Formula; Symmetry; Case; observed; Method; Remark; Result
cubic TcSr2NaH6; Fm-3m, no. 225; -; -; r2SCAN; -; "average Bader charge of Na 0.81 e; average Bader charge of Sr 1.45 e; average Bader charge of Tc 0.15 e; average Bader charge of H -0.64 e"
tetragonal Au2BaO4; I41/a, no. 88; -; -; r2SCAN; -; "theoretical density 9.18 g/cm3; signed distance to the hull of all other phases (positive above) -226 meV/atom; cohesive energy 4.07 eV/atom"
trigonal Ag2PtY3; P-3m1, no. 164; -; -; r2SCAN; metallic, and in good metals electrons carry most of the heat; "bulk/shear modulus ratio 2.64; speed of sound (longitudinal) 3.99 km s⁻¹; transverse acoustic velocity 2.00 km s⁻¹; average elastic wave velocity vm 2.25 km s⁻¹; ΘD 236 K; glass limit of κ_lat 0.55 W/m·K"
galena (PbS); -; -; pressure slope of the gap = -91.5 meV/GPa (conduction minimum at L), bulk modulus = 58.6 GPa (galena, single crystal, 298 K, adiabatic); r²SCAN+rVV10; -; "linear pressure coefficient of Eg -63.7 meV/GPa; calculated volume deformation potential of the band gap aV 3.86 eV; calculated slope of the minimum direct gap vs. ln(V/V0) 3.86 eV; hydrostatic bulk modulus 60.6 GPa"
tetragonal Sn4Au3CuLa2; P-4m2, no. 115; -; -; MACE-MPA-0 (machine-learned potential); without LO-TO splitting; top zone-centre optical mode 178 cm^-1
monoclinic Mg4CeN4; C2/m, no. 12; -; -; r2SCAN; -; valence-band separation Ev1 − Ev2 0.41 eV
tetragonal AlGaAgLiS4; I-4, no. 82; P(S); -; the study of a defect (r²SCAN, along one configuration coordinate); -; "room-temperature spectral width of the acceptor emission 0.34 eV; HR factor of the defect 8.6"
monoclinic MnCu4Si2S7; C2, no. 5; -; -; r2SCAN; without LO-TO splitting; top zone-centre optical mode 536 cm^-1